First-principles data

Compound & Symmetry & Theory & S$_{vib}$ at 50 K [J/(mol K)] & S$_{vib}$ at 100 K [J/(mol K)] & S$_{vib}$ at 200 K [J/(mol K)] & S$_{vib}$ at 298 K [J/(mol K)] & S$_{vib}$ at 600 K [J/(mol K)] & S$_{vib}$ at 1000 K [J/(mol K)] & expt. \\
\hline
FeSb$_2$F$_8$ & No. 2 & r2SCAN+U+rVV10 & 34 & 100 & 220 & 310 & 487 & 625 & - \\
NZP-type CdZr$_4$(PO$_4$)$_6$ & - & r2SCAN meta-GGA & 52 & 172 & 413 & 616 & 1085 & 1491 & - \\
SrMgTe2 & R-3m & r2SCAN+rVV10 & 26.4 & 71.2 & 132.0 & 170.0 & 238.8 & 289.6 & - \\
Cu$_2$CdSiSeS$_3$ & No. 8 & r2SCAN meta-GGA & 34.4 & 92.0 & 186.4 & 254.4 & 385.6 & 486.4 & - \\
BaTm$_2$ZnO$_5$ & No. 62 & r2SCAN meta-GGA & 17.1 & 62.1 & 149.4 & 218.7 & 360.9 & 472.5 & - \\
MgZn2-type LuRe$_2$ & - & r2SCAN meta-GGA & 12.3 & 42.0 & 86.1 & 114.6 & 165.9 & 204.0 & - \\
LaAgSnSe$_3$ & No. 11 & r2SCAN+rVV10 & 47.4 & 117.6 & 210.6 & 268.2 & 371.4 & 447.6 & - \\
ramsdellite MnO2 & Pnma & r2SCAN+U & 0.9 & 5.4 & 21.3 & 38.7 & 80.7 & 116.4 & MnO2 (phase not stated): standard entropy 53.14 J/(mol K) (298 K) \\
θ-TaN & P-6m2 & r2SCAN meta-GGA & 1.0 & 6.6 & 21.0 & 34.2 & 63.6 & 87.8 & TaN (phase not stated): standard entropy 42.677 J/(mol K) (298 K) \\
MnCr$_2$F$_8$ & No. 121 & r2SCAN+U & 12 & 53 & 150 & 232 & 403 & 538 & - \\
MgWO$_4$ & No. 15 & r2SCAN+rVV10 & 7.2 & 26.4 & 69.6 & 107.4 & 193.8 & 265.2 & MgWO4 (P2/c): standard entropy 100.9 J/(mol K) (298 K) \\
CsV$_3$O$_6$(SeO$_3$)$_2$ & No. 173 & r2SCAN meta-GGA & 38 & 104 & 243 & 360 & 621 & 837 & - \\
Ba$_2$MgZrSe$_5$ & No. 36 & r2SCAN+rVV10 & 53.1 & 143.1 & 273.6 & 357.3 & 510.3 & 624.6 & - \\
Sr$_2$PtAlO$_6$ & No. 2 & r2SCAN meta-GGA & 13 & 53 & 141 & 213 & 366 & 488 & - \\
CaLuO(BO$_3$) & No. 62 & r2SCAN meta-GGA & 8.4 & 32.2 & 83.3 & 127.4 & 224.7 & 306.6 & - \\
SrPt2O6 & P-31m & r2SCAN meta-GGA & 19.8 & 56.7 & 128.7 & 189.9 & 324.9 & 433.8 & - \\